Simulation summary

| compound | space group | method | sizes of spin moments (with spin-orbit coupling, Mn) [μB] |
|---|---|---|---|
| Pb2MnAlS5 | #36 | r²SCAN | 3.72 |